Computed values

Q: What does r2SCAN give for MnTaO₄ (#2)?
A: The depth of absorption at 30.4 nm by TDDFT is 12.7 nm, the depth of absorption at 58.4 nm by TDDFT is 7.4 nm, the reflectance at 30.4 nm by TDDFT is 0.91 % and the reflectance at 58.4 nm by TDDFT is 10.5 %.